First-principles data

P31c Si3N4(10-10) on Pmc21 AlInN2(100) [wurtzite (11-20)] by r2SCAN+rVV10 -> work of separation 3.32 J/m², shortest distance across 1.75 Å, interface dipole 2.49 eV
orthorhombic SrZrO₃(010) on a CaS(100) substrate by r2SCAN+rVV10 -> work of separation 1.74 J/m², shortest distance across 2.41 Å, interface dipole -0.564 eV
Te₂SO₇(010) on a Ge(100) substrate by r2SCAN+rVV10 -> work of separation 0.256 J/m², shortest distance across 2.28 Å, interface dipole 0.0937 eV
TiSi₂(010) [Cmcm] on a zinc-blende BN(100) substrate, fit 2 by r2SCAN+rVV10 (remark: this method failed a lab check: work of separation) -> work of separation 3.95 J/m²
AlInN₂(100) [wurtzite (11-20)] on an AlAs(110) substrate by r2SCAN+rVV10 -> work of separation 1.57 J/m², shortest distance across 1.86 Å, interface dipole -0.72 eV
YN(100) on a SrTiO₃(100) substrate by r2SCAN+rVV10 -> work of separation 1.38 J/m², shortest distance across 2.01 Å, interface dipole -1.46 eV
F-43m SiC(110) on Pnma LaLuO3(001) by r2SCAN+rVV10 -> work of separation 2.36 J/m², shortest distance across 1.67 Å, interface dipole 2.26 eV
Ba₂ZnSb₂(010) on a HfO₂(001) [Pbca] substrate, fit 2 by r2SCAN+rVV10 -> work of separation 0.873 J/m², shortest distance across 2.59 Å, interface dipole -1.33 eV
Co₂B(110) on a TaMoN(001) substrate by r2SCAN+rVV10 -> work of separation 2.87 J/m², shortest distance across 1.91 Å, contact potential 1.92 eV
I4/m Hf5Te4(110) on P4/mmm NbIr(100) by r2SCAN+rVV10 -> work of separation 2.83 J/m², shortest distance across 2.57 Å, contact potential -0.97 eV
MgGeAs₂(110) on an AgGaSe₂(110) substrate, fit 3 by r2SCAN+rVV10 -> work of separation 0.70 J/m², shortest distance across 2.39 Å, interface dipole -0.23 eV
Cu₂GeTe₃(010) on a ZrN(100) substrate by r2SCAN+rVV10 -> work of separation 0.930 J/m², shortest distance across 2.99 Å, contact potential 2.57 eV
R-3m RbNdS2(10-14) on P4/nmm SmSF(001) by r2SCAN+rVV10 -> work of separation 0.482 J/m², shortest distance across 2.75 Å, interface dipole -1.19 eV
Ar(110) on a GdAlO₃(100) substrate by r2SCAN+rVV10 -> work of separation 0.22 J/m², shortest distance across 3.12 Å, interface dipole -0.56 eV
ThN(100) on an YB₁₂(100) substrate by r2SCAN+rVV10 -> work of separation 3.82 J/m², shortest distance across 1.55 Å, contact potential -2.56 eV
As(0001) on a ThRh₃(111) substrate by r2SCAN+rVV10 -> work of separation 2.24 J/m², shortest distance across 2.32 Å, contact potential 0.56 eV